{"formula": "CsSr2Cl5", "sg": "#44", "xc": "r2SCAN+rVV10", "volume of the unit cell [Å³]": 539.5, "number of formula units Z": 2}
{"formula": "InPd4BiSb2", "sg": "#1", "xc": "DFT (r2SCAN)", "volume of the unit cell (Z = 2) [Å³]": 334.4}
{"formula": "Na5ClBr4", "sg": "#139", "xc": "SevenNet-l3i5 (machine-learned potential)", "unit-cell volume [Å³]": 534.0, "number of formula units Z": 2}
{"formula": "CaTi2O4", "sg": "Cmcm", "xc": "DFT-PBE", "cell volume (Z = 4) [Å³]": 305.5}
{"formula": "Sr3In4Al2", "sg": "#12", "xc": "DFT (r2SCAN)", "volume of the unit cell [Å³]": 524.7, "number of formula units Z": 2}
{"formula": "Zr2MoPd", "sg": "P4/mmm", "xc": "rev-vdW-DF2", "volume of the unit cell (4 atoms) [Å³]": 73.38}
{"formula": "GeO", "sg": "#225", "xc": "DFT (r2SCAN)", "volume of the conventional unit cell (8 atoms) [Å³]": 105.9}
{"formula": "Ca2Cu2SbAs", "sg": "#74", "xc": "SevenNet-l3i5 (machine-learned potential)", "conventional cell volume (24 atoms) [Å³]": 517.9}